Simulation summary

r²SCAN predicts that InO(OH) (Pmn21) has an electron Frohlich coupling of 1.18, an electron polaron binding of 88 meV, an electron polaron mass of 0.33 m_e, a hole Frohlich coupling of 4.32, a hole polaron binding of 338 meV and a mean longitudinal polar phonon of 73 meV.
r²SCAN predicts that TiZrBa2O6 (Fm-3m) has an electron Frohlich coupling of 2.31, an electron polaron binding of 189 meV, an electron polaron mass of 1.2 m_e, a hole Frohlich coupling of 3.37, a hole polaron binding of 280 meV and a hole polaron mass of 4.2 m_e.
r²SCAN gives ordered In0.5Ga0.5F3 (R-3) an electron Frohlich coupling of 3.39, an electron polaron binding of 177 meV, an electron polaron mass of 1.1 m_e and a mean longitudinal polar phonon of 50 meV.
r²SCAN gives lead aluminate (PbAl2O4) (Ama2) an electron Frohlich coupling of 4.62, an electron polaron binding of 199 meV, an electron polaron mass of 4.1 m_e, a hole Frohlich coupling of 6.60 and a mean longitudinal polar phonon of 40 meV.
r2SCAN+rVV10 and r2SCAN gives ZnCaSrSb2 (Cmc21) an electron Frohlich coupling of 0.616, an electron polaron binding of 12 meV, an electron polaron mass of 0.32 m_e, a hole Frohlich coupling of 0.640, a hole polaron binding of 13 meV and a hole polaron mass of 0.39 m_e.
r2SCAN+rVV10 and r2SCAN gives In5CuTe8 (P-42m) an electron Frohlich coupling of 0.215, an electron polaron binding of 3.9 meV, an electron polaron mass of 0.11 m_e, a hole Frohlich coupling of 0.474, a hole polaron binding of 8.6 meV and a hole polaron mass of 0.51 m_e.
r²SCAN gives SrAl2O(BO3)2 (R32) an electron Frohlich coupling of 2.80, an electron polaron binding of 178 meV, an electron polaron mass of 0.96 m_e and a mean longitudinal polar phonon of 61 meV.
r²SCAN gives Ag3PdSc3O8 (C2/m) an electron Frohlich coupling of 1.77, an electron polaron binding of 109 meV, an electron polaron mass of 2.0 m_e and a mean longitudinal polar phonon of 61 meV.
r²SCAN predicts that Cr2AgYO8 (I-4) has an electron Frohlich coupling of 2.65, an electron polaron binding of 127 meV, an electron polaron mass of 3.2 m_e, a hole Frohlich coupling of 5.15, a hole polaron binding of 257 meV and a mean longitudinal polar phonon of 46 meV.
r²SCAN predicts that Dy2O2S (P-3m1) has an electron Frohlich coupling of 1.66, an electron polaron binding of 98 meV, an electron polaron mass of 0.89 m_e, a hole Frohlich coupling of 2.34 and a hole polaron binding of 140 meV.
r²SCAN gives BiNdBa2O6 (C2/m) an electron Frohlich coupling of 1.99, an electron polaron binding of 104 meV, an electron polaron mass of 0.62 m_e, a hole Frohlich coupling of 4.65, a hole polaron binding of 252 meV and a mean longitudinal polar phonon of 51 meV.
r²SCAN gives GaZnPS (R3m) an electron Frohlich coupling of 0.403, an electron polaron binding of 18 meV, an electron polaron mass of 0.36 m_e, a hole Frohlich coupling of 0.478, a hole polaron binding of 21 meV and a hole polaron mass of 0.49 m_e.
r²SCAN predicts that magnesium selenite (MgSeO3) (Pnma) has an electron Frohlich coupling of 3.30, an electron polaron binding of 238 meV, a hole Frohlich coupling of 3.87, a hole polaron binding of 283 meV and a hole polaron mass of 6.9 m_e.
r2SCAN+rVV10 and r2SCAN gives RhTe6Br3 (R-3c) an electron Frohlich coupling of 1.00, an electron polaron binding of 15 meV, an electron polaron mass of 0.45 m_e, a hole Frohlich coupling of 1.40, a hole polaron binding of 21 meV and a hole polaron mass of 1.1 m_e.
r²SCAN predicts that NbSmNaKO5 (P4/nmm) has an electron Frohlich coupling of 3.49, an electron polaron binding of 190 meV, an electron polaron mass of 1.8 m_e, a hole Frohlich coupling of 5.87 and a mean longitudinal polar phonon of 52 meV.
r²SCAN gives kyanite-type Al2GeO5 an electron Frohlich coupling of 1.59, an electron polaron binding of 154 meV, an electron polaron mass of 0.58 m_e, a hole Frohlich coupling of 4.29 and a hole polaron binding of 433 meV.
r²SCAN predicts that AlZnAgF6 (P-31c) has an electron Frohlich coupling of 3.98, an electron polaron binding of 178 meV, an electron polaron mass of 1.4 m_e and a mean longitudinal polar phonon of 42 meV.
r2SCAN+rVV10 and r2SCAN gives ordered Ba0.25Sr0.75Te (Pm-3m) an electron Frohlich coupling of 1.57, an electron polaron binding of 31 meV, an electron polaron mass of 0.51 m_e, a hole Frohlich coupling of 1.84, a hole polaron binding of 36 meV and a hole polaron mass of 0.87 m_e.
r²SCAN predicts that BaGeV2O8 (C2/m) has an electron Frohlich coupling of 6.79, a hole Frohlich coupling of 5.69 and a mean longitudinal polar phonon of 51 meV.
r²SCAN gives LiBO2 (I-42d) an electron Frohlich coupling of 1.78, an electron polaron binding of 217 meV, an electron polaron mass of 0.76 m_e, a hole Frohlich coupling of 3.32, a hole polaron binding of 413 meV and a hole polaron mass of 3.9 m_e.
r²SCAN gives SnSr2S3F2 (Pnma) an electron Frohlich coupling of 2.45, an electron polaron binding of 90 meV, an electron polaron mass of 1.2 m_e and a mean longitudinal polar phonon of 36 meV.
r²SCAN predicts that IrSnSe (P21/c) has an electron Frohlich coupling of 0.585, an electron polaron binding of 14 meV, an electron polaron mass of 2.3 m_e, a hole Frohlich coupling of 0.240, a hole polaron binding of 5.7 meV and a hole polaron mass of 0.37 m_e.
r²SCAN predicts that alpha-Zn2BaAs2 (Pnma) has an electron Frohlich coupling of 0.600, an electron polaron binding of 13 meV, an electron polaron mass of 0.38 m_e, a hole Frohlich coupling of 0.540, a hole polaron binding of 12 meV and a mean longitudinal polar phonon of 21 meV.
r²SCAN gives Y15LuO24 (C2) an electron Frohlich coupling of 1.92, an electron polaron binding of 143 meV, an electron polaron mass of 0.80 m_e and a mean longitudinal polar phonon of 73 meV.